DFT results

* BaAg2GaF8 (space group P-1, #2): r2SCAN bulk modulus B 44 GPa
* CuMoO4 (copper(II) molybdate) (space group Pnma, #62): r²SCAN+U+rVV10 bulk modulus B 53 GPa [measured: CuMoO4 (α, P-1): bulk modulus 62 GPa (third-order Birch-Murnaghan fit, B' = 5.1, high-pressure powder XRD)]